Calculated properties

1. magnesium zirconium selenide MgZrSe3 (R3c): r2SCAN+rVV10 volume of the conventional unit cell (hexagonal axes, 30 atoms) 720.0 Å³
2. InAl2NSb2 (Cm): GGA-PBEsol unit cell volume 265.8 Å³, number of formula units Z 2, volume per atom 22.15 Å³